Calculated properties

trigonal SrOsRuO6 (P312) / DFT-r2SCAN (remark: doubtful) / enthalpy of mixing ΔH_mix from the P-31m end members SrRu2O6 and SrOs2O6 -36.14 meV atom⁻¹